DFT results

rhombohedral RuLiF6 (R-3); AM05 (remark: other calculations of this phase find no net moment); magnetic moment per formula unit 3.00 μB
hexagonal InAg4Sr (P-6m2); r2SCAN; magnetic moment per formula unit 0.00 μB
Rh2CoCu2Al5 (Amm2); r2SCAN (remark: another spin order may be lower); magnetic moment per formula unit 0.87 μB
monoclinic Cs20Ag2Cu8GeNb8MoTe40 (C2); r2SCAN; magnetic moment per formula unit 0.00 μB
monoclinic PaTh7Ba24SbS55 (Cm); r2SCAN+rVV10; magnetic moment per formula unit 0.00 μB
Co4AlGe3 (R3); r2SCAN; magnetic moment per formula unit 3.00 μB
hexagonal FeTaAs (P-62m); r2SCAN (remark: doubtful: it relaxed to a cell whose proportions differ from the given one's by over 8%; another spin order may be lower); magnetic moment per formula unit 2.34 μB
PbNbSe2 (P63/mmc); r2SCAN; magnetic moment per formula unit 0.00 μB
tetragonal MnNi2Mg2F10 (P42/mnm); r2SCAN+U (remark: the magnetic order is undecided); magnetic moment per formula unit 0.00 μB
Pb2MnO4 (P-421c); PBEsol (remark: in its own antiferromagnetic order); magnetic moment per formula unit 0.00 μB
NaOH (Pbcm); r2SCAN; magnetic moment per formula unit 0.00 μB
hexagonal Hg3Th (P63/mmc); r2SCAN; magnetic moment per formula unit 0.00 μB
V-phase AlSc2Si2; PBEsol; magnetic moment per formula unit 0.00 μB
tetragonal SnMnBa (P4/nmm); HSE06; magnetic moment per formula unit 0.00 μB
rhombohedral NdBa2SbO6 (R-3); r2SCAN+D3(BJ) (remark: 4f moments left out); magnetic moment per formula unit 0.00 μB
tetragonal Ru5CrSi4 (P4/mmm); HSE06 (remark: not the ground state); magnetic moment per formula unit 2.64 μB